Simulation summary

MnNiSe3 (R-3) / PBEsol+DMFT (remark: not the ground state) / largest lasting moment of a d shell in the paramagnet: 2.767 μB / largest instantaneous moment of a d shell: 3.117 μB
BaNi3Ga2 (P-1) / DFT-PBEsol / lowest optical phonon at the zone centre (negative if imaginary): 60.12 cm⁻¹
Sc2MgIr3 (Cmmm) / DFT (r2SCAN) / field gradient Vzz (Sc): 0.33 ×10²¹ V/m² / field gradient's asymmetry (Sc): 0.46 / quadrupole coupling size (Sc): 1.78 MHz / highest NQR line (Sc): 0.374 MHz / field gradient Vzz (Mg): -0.27 ×10²¹ V/m² / field gradient's asymmetry (Mg): 0.18
CsNaHg2Br6 (R-3) / r²SCAN+rVV10 / distance to the next valence band: 0.00 eV